{"formula": "NbHf2Se6", "sg": "R-3", "xc": "r2SCAN+D3(BJ)", "volume of the unit cell (hexagonal axes) [Å³]": 646.2, "number of atoms in the cell": 27}
{"formula": "ZnAgPO4", "sg": "I-4", "xc": "DFT (PBEsol)", "volume of the unit cell [Å³]": 188.0, "number of formula units Z": 2, "volume per atom [Å³]": 13.43}
{"formula": "BiHgS2", "sg": "P3m1", "xc": "PET-OMAD-S (machine-learned potential)", "volume of the unit cell [Å³]": 109.2, "number of formula units Z": 1, "volume per atom [Å³]": 27.31}
{"formula": "Ga6Fe6Sm", "sg": "Immm", "xc": "r2SCAN meta-GGA", "volume of the unit cell [Å³]": 374.1, "number of formula units Z": 2, "volume per atom [Å³]": 14.39}
{"formula": "ThGeS", "sg": "I4/mmm", "xc": "PET-MAD-S 1.6 (machine-learned potential)", "volume of the unit cell (Z = 4) [Å³]": 269.2, "volume per atom [Å³]": 22.43}
{"formula": "IrRu4", "sg": "P-3m1", "xc": "r2SCAN+rVV10", "volume of the unit cell (Z = 2) [Å³]": 136.2, "volume per atom [Å³]": 13.62}
{"formula": "TiTl2S3", "sg": "Cmcm", "xc": "r2SCAN+rVV10", "volume of the unit cell [Å³]": 614.4, "number of formula units Z": 4, "volume per atom [Å³]": 25.60}
{"formula": "Cs3AuI2", "sg": "P-3m1", "xc": "r2SCAN+rVV10", "volume of the unit cell [Å³]": 264.5, "number of atoms in the cell": 6, "volume per atom [Å³]": 44.08}
{"formula": "Ta2Zn2O7", "sg": "C2/m", "xc": "r2SCAN+rVV10", "volume of the unit cell (Z = 2) [Å³]": 292.2}
{"formula": "AuNaO2", "sg": "Cmcm", "xc": "DFT (PBEsol)", "volume of the unit cell [Å³]": 236.7, "number of atoms in the cell": 16}
{"formula": "LaNaCl4", "sg": "C2/c", "xc": "r2SCAN+rVV10", "volume of the unit cell (Z = 4) [Å³]": 621.6}
{"formula": "full-Heusler GaMnCo2", "xc": "DFT-LDA", "volume of the unit cell (Z = 4) [Å³]": 174.6, "volume per atom [Å³]": 10.91}
{"formula": "Ga2Al3P3As2", "sg": "R3m", "xc": "DFT (PBEsol)", "volume of the unit cell (hexagonal axes) [Å³]": 638.8, "number of formula units Z": 3}
{"formula": "ZrSe", "sg": "P4/nmm", "xc": "DFT (PBEsol)", "volume of the unit cell [Å³]": 78.68, "number of formula units Z": 2}
{"formula": "CsKY2Cd2N4", "sg": "I-42m", "xc": "r2SCAN meta-GGA", "volume of the unit cell [Å³]": 475.5, "number of formula units Z": 2}
{"formula": "Ti2VTeSe4", "sg": "P-1", "xc": "r2SCAN+rVV10", "volume of the unit cell [Å³]": 347.8, "number of atoms in the cell": 16}
{"formula": "HfCuSi", "sg": "Pnma", "xc": "DFT (PBEsol)", "volume of the unit cell (Z = 4) [Å³]": 177.3}
{"formula": "SO3", "sg": "Pna21", "xc": "r2SCAN+rVV10", "volume of the unit cell (16 atoms) [Å³]": 202.2}
{"formula": "Ti2LaKO6", "sg": "Pmm2", "xc": "DFT (PBEsol)", "volume of the unit cell [Å³]": 117.9, "number of atoms in the cell": 10}
{"formula": "InYN2", "sg": "P4/mmm", "xc": "rSCAN", "volume of the unit cell (Z = 1) [Å³]": 54.90}
{"formula": "Li2CN2", "sg": "I4/mmm", "xc": "HSE06+D3", "volume of the unit cell [Å³]": 112.3, "number of atoms in the cell": 10}
{"formula": "ordered NaBr0.75Cl0.25", "sg": "Pm-3m", "xc": "rev-vdW-DF2", "volume of the unit cell [Å³]": 201.3, "number of atoms in the cell": 8, "volume per atom [Å³]": 25.16}
{"formula": "Ti6RhPd", "sg": "Pm-3", "xc": "DFT (PBEsol)", "volume of the unit cell [Å³]": 123.2, "number of formula units Z": 1}
{"formula": "Sn2GeSe3", "sg": "C2/c", "xc": "DFT (PBEsol)", "volume of the unit cell (24 atoms) [Å³]": 591.4}